{"compound": "Ac2GeF8", "space_group": "C2", "method": "r2SCAN with spin–orbit coupling", "valence-band spin splitting [meV]": 22, "spin splitting ΔCB [meV]": 1}
{"compound": "Mg2MoO4(SeO3)", "space_group": "P21", "method": "r2SCAN with spin–orbit coupling", "valence-band spin splitting [meV]": 0.00, "spin splitting ΔCB [meV]": 4}
{"compound": "C11H11FO2", "space_group": "P21", "method": "r2SCAN with spin–orbit coupling", "valence-band spin splitting [meV]": 0.00, "spin splitting ΔCB [meV]": 0.00}
{"compound": "ThHfN2Se", "space_group": "P21/m", "method": "r2SCAN with spin–orbit coupling", "valence-band spin splitting [meV]": 0.00, "linear-in-k valence-band spin-splitting parameter [eV Å]": 0.00, "spin splitting ΔCB [meV]": 0.00, "k-linear conduction-band spin-splitting coefficient [eV Å]": 0.00}